First-principles data

| Crystal | Symmetry | Method | D(EF) [per eV per atom] |
|---|---|---|---|
| Ca5Pt2Ga | #140 | r²SCAN | 0.25 |
| LaCoSb2 | I4/mmm | r²SCAN | 0.37 |
| AgCu3Ni4O12 | #204 | r2SCAN+U | 0.64 |
| Hf4NiGe | #97 | r²SCAN | 1.21 |
| ordered Sr0.5Ca0.5PdGa | #164 | r²SCAN | 0.60 |
| PaCrAl | C2/m | r²SCAN | 0.84 |
| Y2PdAl | #123 | r²SCAN | 0.51 |
| HfZnIn | #187 | r²SCAN | 0.32 |
| Hf6AlN | #148 | r²SCAN | 0.76 |
| Ba7In2P2 | #65 | r²SCAN | 0.49 |
| ScAgZn4 | #216 | r²SCAN | 0.55 |
| Sc2MoC3 | #55 | r²SCAN | 0.35 |